compound  space group  functional  remark  result  expt.
K₂CdPdF₆  #225  r²SCAN  -  E_hull 40 meV atom⁻¹; atomisation energy per atom 3.59 eV/atom; density 4.18 g/cm^3  -
Ni8Ge  I4/mmm  r²SCAN  -  rms vibrational amplitude of nickel in the c direction at 298 K 0.067 Å; u_rms of Ni perpendicular to c at 298 K 0.067 Å; rms vibrational amplitude of germanium in the c direction at 298 K 0.066 Å; u_rms of Ge perpendicular to c at 298 K 0.071 Å  -
YNiHgSi₂  #119  r²SCAN  -  wavenumber of the lowest-lying optical phonon at the Brillouin zone centre (negative if imaginary) 78.48 1/cm  -
GaInO₃  #160  WC  -  calculated minimum direct band gap 0.749 eV  GaInO3 (β-Ga2O3 type, C2/m): band gap 3.3 eV (approximate)
a-SiO₂-P₂O₅-CaO-Y₂O₃ (11.4 mol% CaO, 8.6 mol% P₂O₅ and 5.7 mol% Y₂O₃, balance SiO₂)  -  r2SCAN+rVV10  a learned potential made the glass  density 2.64 g/cm^3  -
Rb6ThF12  R-3  r²SCAN  -  saturation magnetisation μ_0M_s 0.053 T; degree of spin polarisation at the Fermi energy -100 %  -
LaPdAl₃  #119  r²SCAN  -  C_abs/V of a small sphere in water (400–700 nm) 17 μm²/μm³; C_abs/V of a small sphere in water (700–1350 nm) 7.5 μm²/μm³  -
Gd₇O₁₂  #148  r²SCAN  -  rms vibrational amplitude of gadolinium in the c direction at 298 K 0.081 Å; u_rms of Gd perpendicular to c at 298 K 0.089 Å; rms vibrational amplitude of oxygen in the c direction at 298 K 0.091 Å; u_rms of O perpendicular to c at 298 K 0.105 Å  -